Q: What does r2SCAN+U give for orthorhombic NpLiSb2O8 (Cmmm)?
A: The nearest-neighbour Sb–O distance is 1.98 Å, the nearest-neighbour Np–O distance is 2.06 Å and the nearest-neighbour Li–O distance is 2.11 Å.

Q: What does r2SCAN give for tetragonal Mn2CrGeC (I4/mcm)?
A: The nearest-neighbour Mn–C distance is 1.95 Å, the nearest-neighbour Cr–C distance is 2.09 Å and the nearest-neighbour Mn–Ge distance is 2.50 Å.

Task: estimate the r2SCAN+rVV10 result for La2Ir (P-3m1).
Answer: nearest-neighbour La–Ir distance 2.86 Å

Q: What does r2SCAN give for Sc2CoZn3 (R-3m)?
A: The NN Zn–Zn separation is 2.53 Å, the nearest-neighbour Co–Zn distance is 2.58 Å and the nearest-neighbour Sc–Co distance is 2.97 Å.

Task: estimate the r2SCAN result for LaMg2MnN4 (Pmn21).
Answer: nearest-neighbour Mn–N distance 1.77 Å, nearest-neighbour Mg–N distance 2.07 Å and nearest-neighbour La–N distance 2.38 Å

Task: estimate the r2SCAN result for orthorhombic Ir4WNb3 (Pmmm).
Answer: nearest-neighbour Nb–Ir distance 2.74 Å and nearest-neighbour W–Ir distance 2.77 Å

Q: What does r2SCAN+rVV10 give for RbKSrCl4 (I4mm)?
A: The nearest-neighbour Sr–Cl distance is 2.77 Å, the nearest-neighbour K–Cl distance is 3.02 Å and the nearest-neighbour Rb–Cl distance is 3.10 Å.

Task: estimate the r2SCAN result for cubic Al7Ag16Y6 (Fm-3m).
Answer: nearest-neighbour Ag–Al distance 2.67 Å and nearest-neighbour Y–Ag distance 3.13 Å

Q: What does r2SCAN+rVV10 give for C16H14BrNO2 (P21)?
A: The nearest-neighbour C–H distance is 1.08 Å, the nearest-neighbour C–O distance is 1.20 Å, the nearest-neighbour C–N distance is 1.33 Å, the NN C–C separation is 1.39 Å and the nearest-neighbour C–Br distance is 1.90 Å.

Task: estimate the r2SCAN+rVV10 result for triclinic GaHgCl (P-1).
Answer: nearest-neighbour Ga–Cl distance 2.49 Å and nearest-neighbour Hg–Ga distance 2.60 Å

Q: What does r2SCAN+rVV10 give for orthorhombic Zr2I3Br (Pmn2_1)?
A: The nearest-neighbour Zr–Br distance is 2.83 Å and the nearest-neighbour Zr–I distance is 2.90 Å.

Q: What does r2SCAN give for orthorhombic Zr3SiO (Cmcm)?
A: The nearest-neighbour Zr–O distance is 2.22 Å and the nearest-neighbour Zr–Si distance is 2.70 Å.

Q: What does r2SCAN give for tetragonal NbTa4GeB2 (I4/mcm)?
A: The NN B–B separation is 2.07 Å, the nearest-neighbour Ta–B distance is 2.40 Å, the nearest-neighbour Nb–B distance is 2.50 Å and the nearest-neighbour Ta–Ge distance is 2.68 Å.

Q: What does r2SCAN+rVV10 give for monoclinic NbFeKTe3 (P2_1/m)?
A: The nearest-neighbour Fe–Te distance is 2.63 Å, the nearest-neighbour Nb–Te distance is 2.74 Å and the nearest-neighbour K–Te distance is 3.41 Å.

Q: What does r2SCAN give for tetragonal InZr2Hf (P4/mmm)?
A: The NN Hf–Hf separation is 3.16 Å, the NN In–In separation is 3.16 Å and the NN Zr–Zr separation is 3.16 Å.

Q: What does r2SCAN give for orthorhombic Sn6Mg5La4 (Cmc2_1)?
A: The nearest-neighbour Mg–Sn distance is 2.80 Å, the NN Sn–Sn separation is 2.87 Å and the nearest-neighbour La–Sn distance is 3.26 Å.